At the r2SCAN level, triclinic BiMgO(AsO4) (space group P-1) shows an electron Fröhlich coupling constant of 3.30, a stabilisation energy of the electron polaron of 190 meV, an electron polaron effective mass of 2.6 m0, a hole Fröhlich parameter α_h of 3.88, a stabilisation energy of the hole polaron of 227 meV and a polaron-renormalized hole effective mass of 4.4 m0. At the LDA+SOC level, trigonal Ga3BN2P2 (space group P3m1) (at 6 GPa) shows a N(E) within ~0.2 eV of E_F of 0.112 states/eV per atom. According to r2SCAN, cubic WGa4 (space group Im-3m) has a principal EFG component V_zz at the W site of 0.00 ×10²¹ V/m², a principal EFG component V_zz at the Ga site of -22.2 ×10²¹ V/m², an electric field gradient asymmetry η at the gallium nucleus of 0.00, a magnitude of C_Q(Ga) of 91.8 MHz and a max. NQR freq. (Ga) of 45.9 MHz. At the r²SCAN+U shifted to the HSE06 gap level, FeOF (space group P21/c) shows a refractive index at 589 nm in a direction 11° from the a axis of 1.98, a n_b(589 nm) of 2.05 and a RI at 589 nm (13° from the c axis) of 2.15. According to PBEsol, a neutral Au vacancy (10-fold site) in CaScAu4Al2 (space group R-3m) (32-atom cell, from the pure elements) has a formation energy E_f of 0.88 eV. At the r²SCAN+D3(BJ) level, triclinic TiAuCl6 (space group P-1) (cell parameters taken from ZrAuCl6) shows a minimum optical phonon frequency ω_min at the Γ point (imaginary modes negative) of 58.68 cm^-1. According to r2SCAN, hexagonal Sc2Fe3Ru (space group P6_3/mmc) has a DOS(E_F) of 0.44 per eV per atom. According to r²SCAN+U, triclinic Mg7FeSi4O16 (space group P-1) (temp. 600 K) has a lattice thermal conductivity along the a axis of 5.4 W/m·K, a κ_lat (b axis) of 4.8 W/m·K and a lattice thermal conductivity along [001] of 2.5 W/m·K. At the r²SCAN+rVV10 level, MnH2C6O4S (space group C2/c) shows a first-neighbor distance r(H–C) of 1.08 Å, a first-neighbor distance r(C–O) of 1.25 Å, a minimum C–C interatomic distance of 1.37 Å, a first-neighbor distance r(C–S) of 1.71 Å and a first-neighbor distance r(Mn–O) of 2.09 Å. According to r²SCAN+rVV10, monoclinic WTe2 (space group C2/m) has a volumetric mass density of 9.21 g cm⁻³, a formation energy ΔE_cp relative to the most competing phases of -70 meV per atom, a cohesion energy of 4.58 eV atom⁻¹ and a total DOS at the Fermi energy of 0.15 per eV per atom. In experiments on WTe2 (orthorhombic, Pmn21), the density is 9.43 g/cm³ (298 K). At the r²SCAN+rVV10 level, orthorhombic UFeB4 (space group Pbam) shows a bulk modulus of 231 GPa. At the r2SCAN level, rhombohedral Zr2Ag2Zn15 (space group R-3m) shows an unscreened free-electron (Drude) plasma energy of 3.80 eV, a minimum unscreened plasma energy over polarizations of 3.75 eV, a lowest bulk plasmon energy of 12.93 eV, a solar-weighted absorptance of an optically thick sample of 41 %, a luminous transmittance of a 10 nm thick film of 23 % and a hyperbolic window width of 0.00 eV. According to r²SCAN, with independent particles, tetragonal Cr2Nb8Mo4O7 (space group P4/mmm) has an imaginary refractive index k of the film at 365 nm of 2.82 and a film RI at 365 nm of 2.88. According to r2SCAN, La2WN4 (space group Fddd) (no spin) has a formation energy from the elements of -1.41 eV atom⁻¹. At the HSE06+SOC level, free carriers (electrons) in orthorhombic perovskite YCoO3 shows a thermopower at 300 K for a doping level of 1e+18 cm⁻³ of -651 μV/K, a thermopower at 300 K for a doping level of 1e+19 cm⁻³ of -454 μV/K, a thermopower at 300 K for a doping level of 1e+20 cm⁻³ of -263 μV/K and a thermopower at 300 K for a doping level of 1e+21 cm⁻³ of -112 μV/K. At the r²SCAN+rVV10 with HSE06 band edges level, the Pnnm PtO2(010)/R-3 CaPdF6(12-32) heterojunction shows a valence band offset ΔE_v (positive if lower in the substrate) of 2.12 eV and a conduction band offset ΔE_c (positive if lower in the substrate) of -0.20 eV. At the SOGGA level, monoclinic Hg3NBr3 (space group Pm) shows a reciprocal of the direction-averaged inverse hole effective mass of 1.014 m0, an arithmetic mean of the Voigt and Reuss shear moduli of 5.61 GPa, a Hill-averaged Young's modulus of 15.84 GPa, a ν (Hill average) of 0.411 and a polycrystalline P-wave velocity of 2.192 km s⁻¹. At the HSE06 level, trigonal CsRb2Br3 (space group P-3m1) shows a calculated E_g^dir of 5.401 eV. At the r2SCAN level, orthorhombic MgCoGa4 (space group Pmma) (remark: metallic, and in good metals electrons carry most of the heat) shows a Pugh's ratio B/G of 1.98, a P-wave velocity V_P of 4.92 km s⁻¹, a transverse sound velocity of 2.70 km s⁻¹, an average speed of sound of 3.01 km s⁻¹, a Debye temp. of 358 K and a theoretical minimum κ_L of 0.91 W/m·K. At the r2SCAN level, Zn2AlO2N (space group Cmc21) shows a single-crystal elastic constant C44 of 60.0 GPa, a single-crystal elastic constant C55 of 53.3 GPa and a single-crystal elastic constant C66 of 58.3 GPa. According to r2SCAN, Ti11Sb5 (space group I422) has a hyperbolic window width of 0.00 eV and an average interband ε₂ between 800 and 2500 nm of 37. According to HSE06+SOC, PtSnS4 (space group P2/m) has an undoped electrical conductivity over relaxation time along the best-conducting direction at 900 K of 0.00024 ×10¹⁸ per Ω m s, an intrinsic conductivity per relaxation time σ/τ at 900 K along the second most conductive axis of 0.00014 ×10¹⁸ per Ω m s and a smallest principal value of intrinsic σ/τ at 900 K of 0.00013 ×10¹⁸ per Ω m s. At the HSE06 level, monoclinic C6H4Cl2CuN2S (space group P2_1/m) shows a calculated E_g of 2.50 eV. At the r2SCAN level, orthorhombic KSc2F7 (space group Cmmm) shows a B of 80.7 GPa. According to vdW-DF2, calcite-type GaBO3 (space group R-3c) has a formation energy from the elements of -2.27 eV atom⁻¹. According to HSE06, a defect pair of S at the P position and Sn at the In position in InP has a net magnetic moment of the defect with charge +2 of 0 μ_B and a net magnetic moment of the defect with charge 0 of 0 μ_B. At the r²SCAN+U+rVV10 level, orthorhombic MnSnOCl2 (space group Cmcm) shows a convex hull distance ΔE_hull of 110 meV per atom, a volumetric mass density of 4.22 g cm⁻³ and an E_form (SOC) of -1.462 eV atom⁻¹. According to r2SCAN, Ca2NiIr3Sn4 (space group P-4m2) has a plasma frequency of 3.73 eV, a root-mean-square Fermi velocity of 4.48 ×10⁵ m/s, a figure of merit ρ_0λ of 17.0 ×10⁻¹⁶ Ω m², an ω_p,min of 2.53 eV, a max. plasma freq. of 4.20 eV and a figure of merit ρλ along the optimal transport axis of 13.6 ×10⁻¹⁶ Ω m². According to r2SCAN, orthorhombic Pr3OsO7 (space group Cmcm) (remark: 4f levels left out) has a convex hull distance ΔE_hull of 0.0 meV per atom, a volumetric mass density of 7.63 g cm⁻³, a net non-4f magnetic moment of 0.00 μB per formula unit and an E_form (SOC) of -2.878 eV atom⁻¹. At the r²SCAN+SOC level, free carriers (electrons) in orthorhombic Cs2SnAs2 (space group Ibam) shows a thermopower at 300 K for a doping level of 1e+18 cm⁻³ of -670 μV/K, a thermopower at 300 K for a doping level of 1e+19 cm⁻³ of -472 μV/K, a thermopower at 300 K for a doping level of 1e+20 cm⁻³ of -277 μV/K and a thermopower at 300 K for a doping level of 1e+21 cm⁻³ of -101 μV/K. According to r²SCAN shifted to the HSE06 gap, orthorhombic AcBiPa2O8 (space group Pmmm) has a refractive index for 589 nm light polarised parallel to the a-axis of 2.38, a n_b(589 nm) of 2.41 and a n_c(589 nm) of 2.37. At the HSE06 level, CoPO4 (space group Pna21) shows a calculated E_g of 3.18 eV.